According to PBE0, BaCu2GeSe4 (space group I222) has a volume of the conventional unit cell (Z = 2) of 420.9 Å³ and a volume per atom of 26.30 Å³.
According to DFT (PBEsol), Cu2S4TiZn (space group I-42m) has a volume of the conventional unit cell of 293.6 Å³, a number of formula units Z of 2 and a volume per atom of 18.35 Å³.